{"formula": "Ga₂Te₃", "sg": "#9", "case": "Ga interstitial", "xc": "r2SCAN+rVV10 with HSE06 band edges", "emission linewidth at 300 K for electron capture by the +3 charge state [eV]": 0.23}
{"formula": "m-HfO₂", "case": "Ta–C defect pair (Ta(Hf)–C(O))", "xc": "PBE0", "remark": "the host may rearrange around C_O–Ta_Hf(+5); C_O–Ta_Hf(+5) may not be converged", "binding energy (> 0 is attractive) for (C(O)–Ta(Hf))[5+] formed from C(O)[4+] + Ta(Hf)[+] [eV]": -0.86}
{"formula": "La₂NHTe", "sg": "#119", "xc": "r2SCAN shifted to the HSE06 gap", "index of refraction at 589 nm for light polarized perpendicular to the c-axis": 3.00, "c-axis refractive index at 589 nm": 2.98}
{"formula": "YRh₂Sb₂", "sg": "#129", "case": "121Sb nuclear gamma resonance (NGR) spectrum", "xc": "DFT-r2SCAN", "average isomer shift relative to InSb [mm/s]": 1.94}